r2SCAN predicts that N4Sr3W (space group #61) has a field gradient Vzz (W) of 7.55 ×10²¹ V/m² and a field gradient's asymmetry (W) of 0.97.
r2SCAN predicts that La2MnAgN (space group P4/mmm) has a field gradient Vzz (La) of -21.1 ×10²¹ V/m², a field gradient's asymmetry (La) of 0.02, a quadrupole coupling size (La) of 105 MHz, a highest NQR line (La) of 22.5 MHz, a field gradient Vzz (Mn) of -15.4 ×10²¹ V/m² and a field gradient's asymmetry (Mn) of 0.00.
r2SCAN predicts that CrPd2Se2 (space group #72) has a field gradient Vzz (Cr) of -1.91 ×10²¹ V/m², a field gradient's asymmetry (Cr) of 0.99, a quadrupole coupling size (Cr) of 6.92 MHz, a highest NQR line (Cr) of 3.98 MHz, a field gradient Vzz (Se) of 10.6 ×10²¹ V/m² and a field gradient's asymmetry (Se) of 0.38.
r2SCAN+rVV10 predicts that K2CdBrCl3 (space group Immm) has a field gradient Vzz (K) of -1.17 ×10²¹ V/m², a field gradient's asymmetry (K) of 0.26, a quadrupole coupling size (K) of 1.70 MHz, a highest NQR line (K) of 0.860 MHz, a field gradient Vzz (Cd) of -4.81 ×10²¹ V/m² and a field gradient's asymmetry (Cd) of 0.27.
r2SCAN gives Co2GaGe2 (space group #15) a field gradient Vzz (Ga) of 15.5 ×10²¹ V/m², a field gradient's asymmetry (Ga) of 0.40, a quadrupole coupling size (Ga) of 64.3 MHz, a highest NQR line (Ga) of 33.0 MHz, a field gradient Vzz (Ge) of -15.1 ×10²¹ V/m² and a field gradient's asymmetry (Ge) of 0.16.
r2SCAN predicts that LaNi4P12 (space group Im-3) has a field gradient Vzz (La) of 0.00 ×10²¹ V/m², a field gradient Vzz (Ni) of 0.76 ×10²¹ V/m², a field gradient's asymmetry (Ni) of 0.00, a quadrupole coupling size (Ni) of 2.98 MHz, a highest NQR line (Ni) of 1.49 MHz and a field gradient Vzz (P) of 3.75 ×10²¹ V/m².
r2SCAN+U gives BiMnTeO6 (space group P21/c) a field gradient Vzz (Bi) of -14.1 ×10²¹ V/m², a field gradient's asymmetry (Bi) of 0.21, a quadrupole coupling size (Bi) of 143 MHz, a highest NQR line (Bi) of 23.8 MHz, a field gradient Vzz (Mn) of -3.78 ×10²¹ V/m² and a field gradient's asymmetry (Mn) of 0.66.
r2SCAN predicts that Li3Mg2Se6U (space group #12) has a field gradient Vzz (Mg) of 0.052 ×10²¹ V/m², a field gradient's asymmetry (Mg) of 0.39, a quadrupole coupling size (Mg) of 0.249 MHz and a highest NQR line (Mg) of 0.073 MHz.
r2SCAN predicts that IrRhSn4Sr2 (space group #38) has a field gradient Vzz (Rh) of -3.36 ×10²¹ V/m².
r2SCAN+U gives BCrO4Pb (space group #62) a field gradient Vzz (B) of 2.50 ×10²¹ V/m², a field gradient's asymmetry (B) of 0.01, a quadrupole coupling size (B) of 2.46 MHz and a highest NQR line (B) of 1.23 MHz.
r2SCAN+rVV10 gives C12H15NO5S (space group #4) a field gradient Vzz (N) of -9.12 ×10²¹ V/m², a field gradient's asymmetry (N) of 0.16, a quadrupole coupling size (N) of 4.51 MHz, a highest NQR line (N) of 3.56 MHz, a field gradient Vzz (S) of 7.56 ×10²¹ V/m² and a field gradient's asymmetry (S) of 0.22.
r2SCAN+rVV10 predicts that BaCdP (space group #12) has a field gradient Vzz (P) of 2.27 ×10²¹ V/m² and a field gradient's asymmetry (P) of 0.74.